Calculations on MgAl4Te7 in P21 with HSEsol yield a total magnetic moment per atom of 0.00 μ_B/atom.
Calculations on Co2Nb4Se13 in C2/m with r2SCAN+rVV10 yield a total magnetic moment per atom of 0.00 μ_B/atom.
Calculations on cesium monosilicide (CsSi) in I-42m with r2SCAN+rVV10 yield a total magnetic moment per atom of 0.00 μ_B/atom.
With r2SCAN+rVV10, we obtain for lithium pertechnetate (LiTcO4) in P21/c a total magnetic moment per atom of 0.00 μ_B/atom.
With r2SCAN+rVV10, we obtain for Cl5CuKTl2 in Ibam a total magnetic moment per atom of 0.00 μ_B/atom.
Calculations on ordered VTa0.5Nb0.5O4 in Pnc2 (at 12 GPa) with DFT (PBEsol) yield a total magnetic moment per atom of 0.32 μ_B/atom.
Calculations on Sc3NiZn in Cmcm with DFT (r2SCAN) yield a total magnetic moment per atom of 0.00 μ_B/atom.
Calculations on Cu2GeMg in Pnma with DFT (r2SCAN) yield a total magnetic moment per atom of 0.00 μ_B/atom.
Calculations on B2C2Mg in P-3m1 with DFT (r2SCAN) yield a total magnetic moment per atom of 0.00 μ_B/atom.
Calculations on K4PaPu3Te8 in R-3m with r2SCAN+rVV10 yield a total magnetic moment per atom of 1.06 μ_B/atom.
With r2SCAN+rVV10, we obtain for ZrMoO5 in I4/mmm a total magnetic moment per atom of 0.00 μ_B/atom.
With DFT (PBEsol), we obtain for Sc2MnVO6 in R3 a total magnetic moment per atom of 0.60 μ_B/atom.